First-principles data

La3Ti2AlO9 in #164 by GGA-PBE → ρ_calc 6.324 g cm⁻³, nearest-neighbor distance averaged over all atoms 2.085 angstrom, cell parameter a 5.527 angstrom, c 6.782 angstrom, Al–neighbour distance averaged over the 6 closest atoms 1.899 angstrom, Ti–neighbour distance averaged over the 6 closest atoms 1.984 angstrom
Ti3AlGe in #221 by GGA-PBEsol → ρ_calc 4.084 g cm⁻³, nearest-neighbor distance averaged over all atoms 2.504 angstrom, cell parameter a 4.624 angstrom, ⟨d_NN⟩ (Ge site, 6-fold coordination) 2.312 angstrom